Task: estimate the r²SCAN+rVV10 result for Pnma CaSnO3(100) on I-42d CuInS2(110).
Answer: separation work 1.22 J/m², minimum atom–atom distance between film and substrate 2.14 Å and interface dipole (ID) -0.146 eV

Q: What does r²SCAN+rVV10 give for P63mc AlN(10-10) on R-3m LaCuO2(01-12)?
A: The separation work is 1.63 J/m², the minimum atom–atom distance between film and substrate is 1.79 Å and the interface dipole (ID) is 1.21 eV.

Q: What does r²SCAN+rVV10 give for Cu (100) deposited on HfSi2 (001), lattice match 4?
A: The separation work is 3.02 J/m², the minimum atom–atom distance between film and substrate is 2.22 Å and the ΔΦ (Cu relative to HfSi2) is 0.127 eV.

Task: estimate the r²SCAN+rVV10 result for KO (110) deposited on ThSiO4 (100).
Answer: separation work 1.33 J/m², minimum atom–atom distance between film and substrate 2.27 Å and interface dipole (ID) -3.22 eV

Q: What does r²SCAN+rVV10 give for hexagonal Co (10-10) deposited on NiAl (110)?
A: The separation work is 3.69 J/m², the minimum atom–atom distance between film and substrate is 2.26 Å and the ΔΦ (Co relative to NiAl) is -0.06 eV.

Task: estimate the r²SCAN+rVV10 result for P63/mmc Ti(10-10) on Pnma SrCaGe(001), fit 3 (remark: this method failed a lab check: work of separation).
Answer: separation work 1.82 J/m²

Task: estimate the r²SCAN+rVV10 result for F-43m BP(110) on P-3m1 SrMg2N2(0001).
Answer: separation work 0.74 J/m², minimum atom–atom distance between film and substrate 2.62 Å and interface dipole (ID) 1.34 eV

Q: What does r²SCAN+rVV10 give for Nb3B4 (001) deposited on AlGaAs2 (112) [zincblende (110)] (remark: this method failed a lab check: work of separation)?
A: The separation work is 2.86 J/m².